Simulation summary

| Compound | Symmetry | Functional | Result |
|---|---|---|---|
| CaLa3Ni | C2/m | r²SCAN | unit cell volume (20 atoms) 684.4 Å³ |
| ordered Hg0.8Mg0.1Cd0.1Se0.8Te0.2 | C2 | PET-MAD-S 1.6+D3(BJ) (machine-learned potential) | unit-cell volume (40 atoms) 1200 Å³ |